Ag1 Ba2 N1 (#160) | r2SCAN+rVV10 | avg. Bader charge (Ba): 1.25 e | avg. Bader charge (Ag): -0.72 e | avg. Bader charge (N): -1.78 e
Ga1 O1 P1 S3 (#1) | optPBE-vdW | calculated largest energy gap near the Fermi level: 3.032 eV | calculated energy of the lowest unoccupied state relative to the highest occupied state: 3.032 eV
cubic CaSe(100) on tetragonal Si₃Ge(210) [diamond structure (310)] | r2SCAN+rVV10 | work of separation per unit area: 0.64 J/m^2 | minimum interfacial distance: 2.43 Å | interface dipole Δ: -1.30 eV
N3 Sc2 Zr1 (#164) | PBEsol (remark: without LO-TO splitting) | highest optical phonon frequency at Γ: 575 cm⁻¹
Au3 Pd2 Pt2 (#12) | r²SCAN | N(EF): 0.92 per eV per atom
Cl_i at the Ti₃SiC₂(0001)/4H-SiC(0001) interface, 3.05×10¹⁴ cm⁻² | HSE06 (remark: the cell has a built-in field; a lone dopant may differ; an idealized interface; the same calculation in r2SCAN failed its lab check on Si and Ge) | electron Schottky barrier height: 0.76 eV | hole barrier height: 2.37 eV
Au₃Cu/GaN(0001̄) | r²SCAN | interfacial energy: 1.32 J/m^2
Hg1 Na2 O2 (#139), La-on-Hg substitution, in the growth limit that most favours this defect | r2SCAN with HSE06 band edges (remark: further charges may be stable) | charge-state -1 formation energy (EF at the VB maximum): 5.84 eV